Crystal  Space group  Theory  Magnetic moment [μB per formula unit]
wolframite InTaO₄  -  DFT (PBE)  0.00
C1 Ge1 Mn2 Ti1  Cmcm  r2SCAN meta-GGA  5.38
Tl₂FeAlO₄ (thallium iron aluminum oxide)  I4̄  r2SCAN+U  0.00
β-MnO₂  P4₂/mnm  SCAN  0.00